Simulation summary

## RbLiH2Cl4 (I222)
DFT-r2SCAN results
conventional cell volume: 363.4 Å³
number of formula units Z: 2
volume per atom: 22.72 Å³

## SrMg2Sb2O8 (P-3)
AM05 results
unit-cell volume: 229.6 Å³
number of formula units Z: 1
volume per atom: 17.66 Å³

## Ta₃VN₄O₄ (Cm)
RPBE results
volume of the conventional unit cell: 322.8 Å³
number of formula units Z: 2

## ordered AlP₀.₈As₀.₂ (I4̄)
DFT-r2SCAN results
volume of the unit cell (20 atoms): 420.5 Å³

## HfTaB4 (Immm)
DFT-r2SCAN results
cell volume (Z = 2): 113.5 Å³
volume per atom: 9.460 Å³

## Cs₅AuO₂Se (P4/mmm)
DFT (LDA) results
cell volume V: 303.4 Å³
number of atoms in the cell: 9

## B₄N₂PAs (Pmm2)
DFT-r2SCAN results
unit-cell volume: 72.97 Å³
number of atoms in the cell: 8

## Ba-Sr-Pd-Ga compound BaSrPdGa (R3m)
DFT (LDA) results
unit-cell volume (hexagonal axes, Z = 3): 399.6 Å³
volume per atom: 33.30 Å³

## lead germanide (PbGe₃) (P4̄m2)
DFT (LDA) results
cell volume V: 101.6 Å³
number of formula units Z: 1

## Rh-Zn-In compound Rh₂ZnIn (P4/mmm)
r²SCAN+D3(BJ) results
cell volume V (4 atoms): 58.43 Å³

## BaMgB₂O₅ (C2)
DFT-r2SCAN results
unit-cell volume (Z = 2): 236.1 Å³
volume per atom: 13.12 Å³

## Na₂TeBr₄I₂ (I4/m)
DFT-HSE06 results
cell volume V (Z = 2): 688.8 Å³

## Zn₃S₂Te (P3m1)
DFT-PBE results
cell volume (Z = 1): 138.7 Å³

## BaHoAuTe3 (Cmcm)
r²SCAN+rVV10 results
unit-cell volume: 751.7 Å³
number of atoms in the cell: 24

## BaSnTeO₆ (P312)
DFT-r2SCAN results
volume of the unit cell: 143.3 Å³
number of formula units Z: 1

## ScB₂C₂ (P4/mbm)
DFT-r2SCAN results
unit cell volume: 91.08 Å³
number of atoms in the cell: 10

## In4NP3 (R3m)
r²SCAN-L results
unit cell volume (hexagonal axes, Z = 3): 558.3 Å³

## Rb-Sn-Bi compound RbSnBi (P6₃mc)
DFT-PBE results
unit cell volume (Z = 2): 254.9 Å³

## Sr-Ru-Ga compound Sr₂RuGa₃ (P6₃/mmc)
DFT-r2SCAN results
cell volume V (Z = 2): 259.6 Å³

## Al2O2(CO3) (Pca21)
HSE06+D3 results
volume of the unit cell (32 atoms): 325.8 Å³

## barium copper gold oxide (Ba₂CuAuO₂) (R3̄m)
DFT-r2SCAN results
cell volume (hexagonal axes): 468.4 Å³
number of formula units Z: 3
volume per atom: 26.02 Å³

## beryllium plutonium fluoride (BePuF₅) (C2/c)
DFT-r2SCAN results
volume of the unit cell (28 atoms): 471.0 Å³

## Ag-Ni-Zn compound AgNi₄Zn₅ (P4/mmm)
DFT-PBEsol results
unit cell volume: 122.1 Å³
number of formula units Z: 1

## cobalt tantalum niobium oxide (CoTaNbO₆) (Cm)
DFT-PBE results
volume of the conventional unit cell: 226.2 Å³
number of formula units Z: 2

## MoPdSi (Pnma)
DFT-r2SCAN results
cell volume V: 170.9 Å³
number of formula units Z: 4

## Ti2Al5Si (P-4m2)
DFT-PBE results
unit cell volume: 123.2 Å³
number of atoms in the cell: 8

## Ba2Mg3Al (R-3m)
DFT-r2SCAN results
unit cell volume (hexagonal axes, 18 atoms): 568.9 Å³

## thulium hafnium nitride (TmHfN₂) (R3̄m)
DFT-PBEsol results
unit cell volume (hexagonal axes, 12 atoms): 146.8 Å³

## tin oxide (SnO₂) (P3₁21)
DFT-r2SCAN results
unit cell volume (Z = 3): 150.6 Å³

## Ca-Sc-Ti-Pt compound CaScTiPt₂ (I4̄m2)
vdW-DF results
conventional cell volume: 221.2 Å³
number of formula units Z: 2

## zinc-blende AlAs (F-43m)
DFT-PBEsol results
volume of the conventional unit cell (8 atoms): 182.7 Å³

## Sn2Cd3S3Se2 (Imm2)
MACE-MPA-0 (machine-learned potential) results
unit cell volume (20 atoms): 616.3 Å³